Computed values

compound & symmetry & functional & daylight transmission at 10 nm thickness [%] & width of the hyperbolic region [eV] & average interband ε₂ between 800 and 2500 nm \\
\hline
tetragonal ZrPtAu & I4mm, No. 107 & DFT (r2SCAN) & 26 & 0.00 & 5.7 \\
hexagonal SrAg3Cd2 & P6/mmm, No. 191 & DFT (r2SCAN) & 48 & 0.00 & 33 \\
orthorhombic CuZnSe2 & Pmn2_1, No. 31 & DFT (r2SCAN) & 88 & 0.00 & 11 \\
orthorhombic Li2PdBr5 & Cmcm, No. 63 & r2SCAN+rVV10 & 62 & 1.41 & 1.4 \\
La3Mg2Ag & P4/mmm & DFT (r2SCAN) & 30 & 0.00 & 34 \\
tetragonal BaNdMn2O5 & P4/mmm, No. 123 & r2SCAN+U & 94 & 1.05 & 0.10 \\
trigonal CaMgPd2Al2 & P-3m1, No. 164 & DFT (r2SCAN) & 42 & 0.25 & 18 \\
Ba2LaS3 & P-3m1 & r2SCAN+rVV10 & 89 & 0.17 & 7.4 \\
orthorhombic Y4AsSe3 & Cmmm, No. 65 & DFT (r2SCAN) & 84 & 0.00 & 13 \\
trigonal Zr3CN2 & P-3m1, No. 164 & DFT (r2SCAN) & 77 & 0.00 & 2.8 \\
hexagonal Sc2Mg6Zr & P6/mmm, No. 191 & DFT (r2SCAN) & 32 & 0.00 & 36 \\
Ca8Mg & I4/mmm & DFT (r2SCAN) & 63 & 0.00 & 22 \\